According to r2SCAN and r2SCAN+rVV10, triclinic C6H12CaO14P2 in P-1 has a max. polar LO freq. of 3624 cm⁻¹.